DFT results

When BaSbSe3 (#14) is calculated with r2SCAN+rVV10, the Vzz(Ba) is -10.8 ×10²¹ V/m², the EFG asymmetry (Ba) is 0.21, the magnitude of CQ(Ba) is 61.6 MHz, the highest-frequency Ba NQR line is 31.0 MHz, the Vzz(Sb) is 9.79 ×10²¹ V/m² and the EFG asymmetry (Sb) is 0.65.
When FePO4·H2O (#15) is calculated with r2SCAN+U, the Vzz(Fe) is 10.8 ×10²¹ V/m², the EFG asymmetry (Fe) is 0.41, the Vzz(H) is 2.42 ×10²¹ V/m², the EFG asymmetry (H) is 0.07, the magnitude of CQ(H) is 0.167 MHz and the highest-frequency H NQR line is 0.128 MHz.
When Sr2Ag2NiO2Se2 (#139) is calculated with DFT-r2SCAN, the Vzz(Ag) is -2.26 ×10²¹ V/m², the EFG asymmetry (Ag) is 0.03, the Vzz(Sr) is 3.16 ×10²¹ V/m², the EFG asymmetry (Sr) is 0.00, the magnitude of CQ(Sr) is 23.3 MHz and the highest-frequency Sr NQR line is 3.89 MHz.
We ran r2SCAN+rVV10 on Cs2LaCuCl6 (#225) and found that its Vzz(Cs) is 0.00 ×10²¹ V/m², its Vzz(La) is 0.00 ×10²¹ V/m², its Vzz(Cu) is 0.00 ×10²¹ V/m², its Vzz(Cl) is 4.58 ×10²¹ V/m², its EFG asymmetry (Cl) is 0.00 and its magnitude of CQ(Cl) is 9.06 MHz.
We ran DFT-r2SCAN on AcMg2VN4 (Pmn21) and found that its Vzz(V) is -2.75 ×10²¹ V/m², its EFG asymmetry (V) is 0.52, its magnitude of CQ(V) is 3.45 MHz and its highest-frequency V NQR line is 0.719 MHz.
When Na3Ca2YbBiSb2 (#38) is calculated with r2SCAN+rVV10, the Vzz(Ca) is 1.87 ×10²¹ V/m², the EFG asymmetry (Ca) is 0.18, the magnitude of CQ(Ca) is 1.85 MHz, the highest-frequency Ca NQR line is 0.394 MHz, the Vzz(Bi) is -32.9 ×10²¹ V/m² and the EFG asymmetry (Bi) is 0.12.
We ran DFT-r2SCAN on SrMg6Sn6 (Immm) and found that its Vzz(Sr) is -1.94 ×10²¹ V/m², its EFG asymmetry (Sr) is 0.03, its magnitude of CQ(Sr) is 14.3 MHz and its highest-frequency Sr NQR line is 2.39 MHz.
We ran r2SCAN+rVV10 on C3H9Cl3GaSb (#62) and found that its Vzz(Ga) is -1.70 ×10²¹ V/m², its EFG asymmetry (Ga) is 0.90, its magnitude of CQ(Ga) is 7.03 MHz, its highest-frequency Ga NQR line is 3.96 MHz, its Vzz(Sb) is -9.61 ×10²¹ V/m² and its EFG asymmetry (Sb) is 0.17.
When hollandite KIr4O8 (#87) is calculated with DFT-r2SCAN, the Vzz(K) is 1.96 ×10²¹ V/m², the EFG asymmetry (K) is 0.00, the magnitude of CQ(K) is 2.85 MHz and the highest-frequency K NQR line is 1.43 MHz.
We ran DFT-r2SCAN on TiTaMo4 (#65) and found that its Vzz(Ti) is 0.57 ×10²¹ V/m², its EFG asymmetry (Ti) is 0.53, its magnitude of CQ(Ti) is 3.38 MHz and its highest-frequency Ti NQR line is 0.704 MHz.
When V5FeRu6 (#65) is calculated with DFT-r2SCAN, the Vzz(Fe) is 0.39 ×10²¹ V/m² and the EFG asymmetry (Fe) is 0.92.
When LiAgCaI4 (#74) is calculated with r2SCAN+rVV10, the Vzz(Li) is 0.036 ×10²¹ V/m², the EFG asymmetry (Li) is 0.32, the magnitude of CQ(Li) is 0.035 MHz, the highest-frequency Li NQR line is 0.018 MHz, the Vzz(Ag) is -4.13 ×10²¹ V/m² and the EFG asymmetry (Ag) is 0.56.